* Ta5Si2B (Fmmm, No. 69): PBE theoretical band gap 0.00 eV
* TlYS2 (R-3m, No. 166): GW (G₀W₀@PBEsol) theoretical band gap 2.23 eV
* ZrPtGe (F-43m, No. 216): PBE0@PBE theoretical band gap 2.08 eV
* Sr4Ca2Se3Cl6 (P31m): rev-vdW-DF2 theoretical band gap 3.37 eV
* CaReO3 (R-3c, No. 167): BEEF-vdW theoretical band gap 1.01 eV
* Ni4Hf4S11 (P-3m1, No. 164): r²SCAN theoretical band gap 0.00 eV
* kesterite Ag2ZnGeS4: HSE06 theoretical band gap 2.16 eV; vs experiment: Ag2ZnGeS4 (tetragonal, I-42m): band gap 2.5 eV
* Al2BP3 (I-4m2, No. 119): PBE theoretical band gap 0.85 eV
* BaCdOS (P63mc, No. 186): HSE06 theoretical band gap 3.03 eV
* HgB4N4 (P-6m2, No. 187): optB86b-vdW theoretical band gap 3.51 eV
* Mg3ZnCdO5 (P2/m, No. 10): HSE06 theoretical band gap 3.62 eV
* ScTaInC (P-3m1, No. 164), P3m1 order with 0% unlike pairs: SCAN theoretical band gap 0.00 eV
* KSrGaH6 (F-43m, No. 216): evGW0 theoretical band gap 4.23 eV
* T2-MgAl2C2: GLLB-SC theoretical band gap 3.15 eV
* rhombohedral potassium niobate, +1% uniaxial strain along [0001]: GW (G₀W₀@LDA) theoretical band gap 3.66 eV
* Ti2FeNi2Sn2 (I-42d): PBE theoretical band gap 0.00 eV